Computed values

PBEsol gives Cd2MgTe3 (#119) a lowest optical phonon at the zone centre (negative if imaginary) of 34.81 cm⁻¹, a mean linear thermal expansion coefficient at 300 K of 4.932 10⁻⁶/K, a mean Grüneisen parameter at 300 K of 0.497, a heat capacity at constant pressure at 300 K of 144.66 J/(mol K) and an entropy at 298.15 K of 267.78 J/(mol K). PBEsol gives hexagonal potassium antimonide (K3Sb) a lowest optical phonon at the zone centre (negative if imaginary) of 37.03 cm⁻¹, a mean linear thermal expansion coefficient at 300 K of 30.04 10⁻⁶/K, a thermal expansion coefficient across the c axis at 300 K of 31.11 10⁻⁶/K, a thermal expansion coefficient along the c axis at 300 K of 27.88 10⁻⁶/K, a mean Grüneisen parameter at 300 K of 1.202 and a heat capacity at constant pressure at 300 K of 101.44 J/(mol K). PBEsol gives AlN3ScY (#156) a lowest optical phonon at the zone centre (negative if imaginary) of 146.6 cm⁻¹, a mean linear thermal expansion coefficient at 300 K of 8.995 10⁻⁶/K, a thermal expansion coefficient across the c axis at 300 K of 8.995 10⁻⁶/K, a thermal expansion coefficient along the c axis at 300 K of 8.995 10⁻⁶/K, a mean Grüneisen parameter at 300 K of 1.929 and a heat capacity at constant pressure at 300 K of 117.06 J/(mol K). PET-OMAD-S (machine-learned potential) gives CuAl3 (I4/mmm) a lowest optical phonon at the zone centre (negative if imaginary) of 97.53 cm⁻¹, a mean linear thermal expansion coefficient at 300 K of 14.74 10⁻⁶/K, a thermal expansion coefficient across the c axis at 300 K of 16.40 10⁻⁶/K, a thermal expansion coefficient along the c axis at 300 K of 11.43 10⁻⁶/K, a mean Grüneisen parameter at 300 K of 1.525 and a heat capacity at constant pressure at 300 K of 94.04 J/(mol K).